Task: estimate the r2SCAN+rVV10 result for Pr₂Pt₈B [P6̄m2].
Answer: ρ 16.13 g/cc, energy above the lowest-energy combination of other phases 19 meV per atom and electronic density of states at the Fermi level N(EF) 0.45 per eV per atom

Q: What does r2SCAN give for Cs₂NiMnF₆ [R3̄m]?
A: The ρ is 5.01 g/cc, the energy above the lowest-energy combination of other phases is 7 meV per atom and the cohesive energy is 4.24 eV/atom.

Task: estimate the r2SCAN result for Mo4Ni3Al5B4 [Pmmm].
Answer: ρ 6.68 g/cc, energy above the lowest-energy combination of other phases 46 meV per atom, cohesive energy 5.48 eV/atom and electronic density of states at the Fermi level N(EF) 0.35 per eV per atom

Q: What does r2SCAN give for NiBeSi₃ [P3m1]?
A: The ρ is 3.29 g/cc, the energy above the lowest-energy combination of other phases is 234 meV per atom, the cohesive energy is 4.50 eV/atom and the electronic density of states at the Fermi level N(EF) is 0.31 per eV per atom.